Simulation summary

cubic ordered Cd₀.₂₅Zn₀.₇₅S (P-43m)
functional: r2SCAN
unit-cell volume: 167.4 Å³
number of atoms in the cell: 8

hexagonal Nb₄AlSiC₂ (P-6m2)
functional: MACE-MPA-0 (machine-learned potential)
unit-cell volume: 114.9 Å³
number of atoms in the cell: 8